Formula, Space group, Theory, Result
LuHfZr2, Cmmm, PET-MAD-S 1.6 (machine-learned potential), cell volume V 192.9 Å³; number of formula units Z 2
La2Zr3Zn2, "R3m, rhombohedral", GGA-PBEsol, cell volume V (hexagonal axes) 496.3 Å³; number of atoms in the cell 21
PbZn2SeTe2, "P3m1, trigonal", GGA-PBEsol, cell volume V (6 atoms) 182.7 Å³
Mn3Ti3Sb2O16, "P1, triclinic", r²SCAN+U, cell volume V 280.6 Å³; number of atoms in the cell 24
MgLaNi2Zn2, "P-3m1, trigonal", SevenNet-0 (machine-learned potential), cell volume V 107.2 Å³; number of formula units Z 1; volume per atom 17.87 Å³
Na3Ba3SbBi2, "P-62m, hexagonal", HSE, cell volume V (Z = 1) 328.8 Å³
HgMg3Zn2S4Se2, "Cm, monoclinic", GGA-PBE, cell volume V (24 atoms) 571.5 Å³
Sn2TiO4, "P42/mbc, tetragonal", GGA-PBEsol, cell volume V (Z = 4) 425.1 Å³; volume per atom 15.18 Å³
TiGa3N4, "Pm-3m, cubic", GGA-PBE, cell volume V (8 atoms) 79.68 Å³
W2Nb3, Fmmm, GGA-PBEsol, cell volume V (20 atoms) 332.9 Å³; volume per atom 16.65 Å³
Sr3Pd2O6, "C2/c, monoclinic", r²SCAN, cell volume V (44 atoms) 620.8 Å³
ordered InTe0.25Se0.5S0.25, "Cm, monoclinic", PET-MAD-S 1.6+D3(BJ) (machine-learned potential), cell volume V 478.8 Å³; number of atoms in the cell 16
LaPtGaN, "P4/nmm, tetragonal", GGA-PBEsol, cell volume V (8 atoms) 138.0 Å³
SrCuH3, Cmc21, mBEEF, cell volume V 255.4 Å³; number of atoms in the cell 20
ICl2, "P1, triclinic", r²SCAN+rVV10, cell volume V 204.9 Å³; number of atoms in the cell 6
Sr2PdCu, "R3m, rhombohedral", WC, "cell volume V (hexagonal axes, Z = 3) 362.2 Å³; volume per atom 30.19 Å³"